Computed values

[GGA-PBEsol] MgGeN2 (P3m1): unit-cell volume = 48.12 Å³, number of formula units Z = 1
[r²SCAN] Ba4CuAgSi6 (No. 42): unit-cell volume (48 atoms) = 1247 Å³